First-principles data

| Crystal | Space group | Theory | Result |
|---|---|---|---|
| TiHf2C3 | P-3m1, no. 164 | PET-OMat-S (machine-learned potential) | volume of the unit cell 70.67 Å³; number of atoms in the cell 6 |
| ZnPb3STe3 | R3m, no. 160 | PBEsol | volume of the unit cell (hexagonal axes) 845.0 Å³; number of atoms in the cell 24 |
| PbCdTi2 | Pmmm, no. 47 | PET-OMAD-S (machine-learned potential) | volume of the unit cell 75.81 Å³; number of formula units Z 1 |
| VAuK2S4 | Fddd, no. 70 | r2SCAN+rVV10 | volume of the unit cell (64 atoms) 1624 Å³ |